| crystal | space group | case | method | remark | result |
|---|---|---|---|---|---|
| La6InGe2 | Immm | - | r²SCAN | - | electronic density of states at the Fermi level N(EF) 0.77 per eV per atom |
| CsTa3O6(SeO3)2 | P-3m1 | - | HSEsol | - | heat of formation -2.26 eV per atom |
| Sr7W4O19 | C2/m | holes | r²SCAN + spin-orbit coupling | The holes are so heavy that they may hop rather than move in bands, which the calculation assumes | maximum power factor per unit relaxation time (PF/τ) at 900 K 8.0 ×10¹⁰ W/(m K² s) |
| ScTi2InC | P4/mmm | - | PBEsol | - | lowest zone-center optical phonon frequency (negative if imaginary) 142.4 cm-1 |
| film of hafnium diboride on gallium nitride (000-1) | - | - | r²SCAN | - | interfacial energy σ 0.11 J m⁻² |
| PdNi2InSb | P3m1 | - | HSE06 | - | average volume per atom 16.3 Å³/atom |
| NaCaMn3Si5O14(OH) | P-1 | - | r²SCAN+U | - | calculated electronic band gap 3.61 eV |
| Si2Se | Cmcm | - | HSE06 | - | calculated electronic band gap 0.57 eV |
| LaScSe2 | R3m | - | r²SCAN | - | number of electrons in occupied 5d states per La atom 2.2; number of electrons in occupied 4f states per La atom 0.2; band center ε_4f − EF of occupied La states -2.68 eV; number of electrons in occupied 3d states per Sc atom 1.8; band center ε_3d − EF of occupied Sc states -3.31 eV; number of electrons in occupied 4p states per Se atom 4.6 |
| rhombohedral double perovskite Ba2BiSbO6 | - | -1% equibiaxial strain in (0001) | PBEsol+D3(BJ) | - | calculated electronic band gap 1.69 eV |
| MgIn2N2 | R-3m | at 300 K | r²SCAN | - | frequency ω at which the normalized cumulative κL reaches 50% 68 cm-1; frequency ω at which the normalized cumulative κL reaches 90% 154 cm-1 |
| zinc-blende SiGe | F-43m | As on Si's site next to P on Ge's site, an ordered alloy | HSE06 | As_Si–P_Ge can rearrange into a lower defect | E(+/0) - E_VBM 0.56 eV; E_CBM - E(+/0) 0.53 eV |
| MgPtZn2 | Pmmn | - | r²SCAN | - | real part of the dielectric function at 633 nm -13; optical dielectric constant (imaginary part, 633 nm) 12 |
| EuAu3 | Cmcm | - | r²SCAN | - | electronic density of states at the Fermi level N(EF) 0.47 per eV per atom |
| kesterite-type CZTS | - | - | DD-r²SCANH with spin-orbit coupling | - | calculated electronic band gap 1.18 eV |
| Y2PtSi3 | Fmmm | - | r²SCAN | - | elastic tensor component C11 273 GPa; elastic tensor component C12 49.1 GPa; elastic tensor component C13 99.7 GPa; elastic tensor component C22 163 GPa; elastic tensor component C23 49.9 GPa; elastic tensor component C33 272 GPa |